DFT results

diffusion Monte Carlo on cohesion (with LDA's fixed nodes, against r2SCAN) predicts that magnesium metaborate (space group C2/c) has a DMC correction to the cohesive energy of -0.04 eV per atom.